Computed values

Task: estimate the r2SCAN, harmonic, at constant volume result for zincblende BP (space group F-43m, cubic).
Answer: harmonic heat capacity C_V at 298 K (r2SCAN) 28.8 J/(mol K)
In experiments on it, the heat capacity is 29.6 J/(mol K) (300 K).

Q: What does r2SCAN, harmonic, at constant volume give for Sc2Pd4SnGe (space group P4/mmm, tetragonal)?
A: The harmonic heat capacity C_V at 298 K (r2SCAN) is 192.0 J/(mol K).